Calculations on a-Co₀.₇₅Hf₀.₁₄B₀.₁₁ with r²SCAN (remark: a learned potential made the glass; this method failed its lab check) yield a κ_ph at 300 K of 0.68 W/m·K.